Au9ZnIn2 (P-1) by r2SCAN -> Au 5d electron count per atom (filled states) 9.7, occupied Au 5d band centre relative to E_F -4.58 eV, Zn 3d electron count per atom (filled states) 10, occupied Zn 3d band centre relative to E_F -7.70 eV, In 5s electron count per atom (filled states) 1.4, occupied In 5s band centre relative to E_F -5.85 eV
CaPt2Cu3 (#191) by r2SCAN -> Pt 5d electron count per atom (filled states) 9.3, occupied Pt 5d band centre relative to E_F -2.88 eV, Cu 3d electron count per atom (filled states) 9.8, occupied Cu 3d band centre relative to E_F -2.64 eV
ZnInGa2 (#11) by r2SCAN -> Ga 4s electron count per atom (filled states) 1.3, occupied Ga 4s band centre relative to E_F -5.60 eV, Ga 4p electron count per atom (filled states) 2.1, occupied Ga 4p band centre relative to E_F -3.80 eV
Na2BaU2O7 (#139) by r2SCAN+U -> O 2p electron count per atom (filled states) 4.8, VBM-referenced center of mass of the occupied O 2p partial DOS -2.81 eV
YSnGe (#63) by r2SCAN -> Y 4d electron count per atom (filled states) 2.2, occupied Y 4d band centre relative to E_F -2.19 eV, Sn 5s electron count per atom (filled states) 1.4, occupied Sn 5s band centre relative to E_F -7.20 eV, Sn 5p electron count per atom (filled states) 2.7, occupied Sn 5p band centre relative to E_F -2.71 eV
ZnSbBO5 (#15) by r2SCAN -> B 2p electron count per atom (filled states) 1.0, VBM-referenced center of mass of the occupied B 2p partial DOS -5.30 eV, O 2p electron count per atom (filled states) 5.1, VBM-referenced center of mass of the occupied O 2p partial DOS -3.08 eV
La6P3SeS2 (C2/m) by r2SCAN+rVV10 -> La 5d electron count per atom (filled states) 2.0, La 4f electron count per atom (filled states) 0.2, occupied La 4f band centre relative to E_F -2.46 eV, P 3p electron count per atom (filled states) 3.8, occupied P 3p band centre relative to E_F -2.59 eV, Se 4p electron count per atom (filled states) 4.5
Ta2MnNi9 (P4/mmm) by r2SCAN -> Ta 5d electron count per atom (filled states) 4.1, occupied Ta 5d band centre relative to E_F -4.13 eV, Mn 3d electron count per atom (filled states) 5.6, occupied Mn 3d band centre relative to E_F -3.16 eV, Ni 3d electron count per atom (filled states) 8.8, occupied Ni 3d band centre relative to E_F -2.67 eV